Calculations on K3SnSe3 in P21/c with r2SCAN+rVV10 shifted to the HSE06 gap yield a theoretical onset above band gap of 0.01 eV, an onset of direct absorption at 10 per μm of 2.78 eV, a direct absorption at 589 nm of 0.00 per μm and an efficiency of an ideal solar cell 0.5 μm thick by direct absorption of 10.6 %.

With r2SCAN+rVV10 shifted to the HSE06 gap, we obtain for CrPSe3 in P-1 a theoretical onset above band gap of 0.10 eV, a direct absorption at 589 nm of 30 per μm and an efficiency of an ideal solar cell 0.5 μm thick by direct absorption of 23.8 %.

With r2SCAN+U shifted to the HSE06 gap, we obtain for VOF in P21/c a theoretical onset above band gap of 0.10 eV, an onset of direct absorption at 10 per μm of 2.57 eV, a direct absorption at 589 nm of 0.00 per μm and an efficiency of an ideal solar cell 0.5 μm thick by direct absorption of 11.6 %.

With r2SCAN+rVV10 shifted to the HSE06 gap, we obtain for InAs in P42/mnm a theoretical onset above band gap of 0.09 eV, an onset of direct absorption at 10 per μm of 2.29 eV, a direct absorption at 589 nm of 8.2 per μm and an efficiency of an ideal solar cell 0.5 μm thick by direct absorption of 15.8 %.

With r2SCAN+rVV10 shifted to the HSE06 gap, we obtain for C36H12F4N4 in P-1 a theoretical onset above band gap of 0.01 eV, an onset of direct absorption at 10 per μm of 0.84 eV, a direct absorption at 589 nm of 1.6 per μm and an efficiency of an ideal solar cell 0.5 μm thick by direct absorption of 18.9 %.

With r2SCAN+rVV10 shifted to the HSE06 gap, we obtain for K4As3 in Cmcm a theoretical onset above band gap of 0.23 eV, an onset of direct absorption at 10 per μm of 0.86 eV and an efficiency of an ideal solar cell 0.5 μm thick by direct absorption of 15.7 %.

With r2SCAN shifted to the HSE06 gap + SOC, we obtain for LiAcBiH in P3m1 a theoretical onset above band gap of 0.41 eV, an onset of direct absorption at 10 per μm of 2.08 eV, a direct absorption at 589 nm of 13 per μm and an efficiency of an ideal solar cell 0.5 μm thick by direct absorption of 22.7 %.

Calculations on BaY2S4 in Pnma with r2SCAN+rVV10 shifted to the HSE06 gap yield a theoretical onset above band gap of 0.78 eV, an onset of direct absorption at 10 per μm of 4.06 eV, a direct absorption at 589 nm of 0.00 per μm and an efficiency of an ideal solar cell 0.5 μm thick by direct absorption of 2.0 %.

Calculations on PdZrSe2 in P21/c with r2SCAN+rVV10 shifted to the HSE06 gap yield a theoretical onset above band gap of 0.04 eV, an onset of direct absorption at 10 per μm of 1.57 eV, a direct absorption at 589 nm of 29 per μm and an efficiency of an ideal solar cell 0.5 μm thick by direct absorption of 20.3 %.

Calculations on C18H14BrN3O2S in P-1 with r2SCAN+rVV10 shifted to the HSE06 gap yield a theoretical onset above band gap of 0.02 eV, an onset of direct absorption at 10 per μm of 3.17 eV, a direct absorption at 589 nm of 0.00 per μm and an efficiency of an ideal solar cell 0.5 μm thick by direct absorption of 3.0 %.

With r2SCAN shifted to the HSE06 gap, we obtain for K2Li2PaS4 in C2/m a theoretical onset above band gap of 0.34 eV, an onset of direct absorption at 10 per μm of 4.91 eV, a direct absorption at 589 nm of 0.00 per μm and an efficiency of an ideal solar cell 0.5 μm thick by direct absorption of 7.5 %.

Calculations on K2PtF8 in C2/m with r2SCAN shifted to the HSE06 gap yield a theoretical onset above band gap of 0.01 eV, an onset of direct absorption at 10 per μm of 2.43 eV, a direct absorption at 589 nm of 0.26 per μm and an efficiency of an ideal solar cell 0.5 μm thick by direct absorption of 14.4 %.

Calculations on Tl2CeNdS4 in P2/m with r2SCAN+rVV10 shifted to the HSE06 gap (remark: 4f levels left out) yield a theoretical onset above band gap of 0.35 eV, an onset of direct absorption at 10 per μm of 4.73 eV, a direct absorption at 589 nm of 0.00 per μm and an efficiency of an ideal solar cell 0.5 μm thick by direct absorption of 6.3 %.

With r2SCAN+rVV10 shifted to the HSE06 gap, we obtain for Cs2NaSb in P63/mmc a theoretical onset above band gap of 0.30 eV, an onset of direct absorption at 10 per μm of 1.85 eV, a direct absorption at 589 nm of 27 per μm and an efficiency of an ideal solar cell 0.5 μm thick by direct absorption of 23.9 %.

With r2SCAN+rVV10 shifted to the HSE06 gap, we obtain for K2CoTiS4 in Fddd a theoretical onset above band gap of 0.00 eV, an onset of direct absorption at 10 per μm of 2.99 eV, a direct absorption at 589 nm of 0.00 per μm and an efficiency of an ideal solar cell 0.5 μm thick by direct absorption of 8.1 %.